When the H–P complex (H(i)–P(Te)) in zinc blende cadmium telluride is calculated with r²SCAN, the E_b (P(Te)[-] + H(i)[+] -> (P(Te)-H(i))[0], positive = bound) is 1.26 eV.

We ran HSE06 on the H–Ge complex (H(i)–Ge(Ga)) in wurtzite gallium nitride and found that its E_b (p-type limit, E_F = E_v, positive = bound) is -0.44 eV, its E_b (E_F = E_v + E_g/2, positive = bound) is -0.44 eV, its E_b (n-type limit, E_F = E_c, positive = bound) is 0.71 eV and its E_b (neutral defects, positive = bound) is 1.45 eV.

We ran HSE06 on the F–Sn complex (F(i)–Sn(In)) in IGZO (space group #10) (ordered alloy phase) (remark: Sn_In–F_i(+1) is lower with its parts further apart; the host may rearrange around Sn_In–F_i(+1); Sn_In–F_i can rearrange into a lower defect; F_i can rearrange into a lower defect) and found that its E_b (Sn(In)[+] + F(i)[0] -> (Sn(In)-F(i))[+], positive = bound) is -0.23 eV.

When the Te–In complex (Te(Si)–In(Si)) in diamond cubic silicon (space group #227) is calculated with HSE06, the E_b (p-type limit, E_F = E_v, positive = bound) is 1.21 eV, the E_b (E_F = E_v + E_g/2, positive = bound) is 1.35 eV, the E_b (n-type limit, E_F = E_c, positive = bound) is 0.89 eV and the E_b (neutral defects, positive = bound) is 1.89 eV.

When the vacancy–Si complex (Vac(Hf)–Si(Hf)) in HZO (space group #7) (ordered alloy phase) is calculated with r²SCAN (remark: the host may rearrange around Si_Hf–v_Hf(0); v_Hf(0) can rearrange into a lower defect; the host may rearrange around v_Hf(0); v_Hf can rearrange into a lower defect), the E_b (Si(Hf)[0] + Vac(Hf)[0] -> (Si(Hf)-Vac(Hf))[0], positive = bound) is 1.31 eV.

When the Si–C complex (Si(Zr)–C(O)) in monoclinic zirconia is calculated with HSE06 (remark: the host may rearrange around C_O(+4)), the E_b (C(O)[4+] + Si(Zr)[0] -> (C(O)-Si(Zr))[4+], positive = bound) is 3.00 eV.

When the H–Sn complex (H(i)–Sn(In)) in bixbyite indium oxide (space group #206) is calculated with HSE06, the E_b (Sn(In)[+] + H(i)[+] -> (Sn(In)-H(i))[2+], positive = bound) is -0.31 eV.

When the Ca–Ca complex (Ca(Y)–Ca(Y)) in C-type yttrium oxide is calculated with HSE06 (remark: the host may rearrange around Ca_Y–Ca_Y(+1); the host may rearrange around Ca_Y(+1)), the E_b (Ca(Y)[0] + Ca(Y)[+] -> (Ca(Y)-Ca(Y))[+], positive = bound) is 0.70 eV.